Calculated properties

TaSiAs [P4/nmm] / PBEsol + spin-orbit coupling / median phonon energy weighted by contribution to the resistivity at 77 K: 15 meV
BiSc₃Te₂ [I4/mmm] / DFT-r2SCAN / median phonon energy weighted by contribution to the resistivity at 77 K: 10 meV
PrNiGe2 [Cmcm] / DFT-r2SCAN / median phonon energy weighted by contribution to the resistivity at 77 K: 14 meV
Er₂Rh₃Si [R-3m] / DFT-r2SCAN / median phonon energy weighted by contribution to the resistivity at 77 K: 11 meV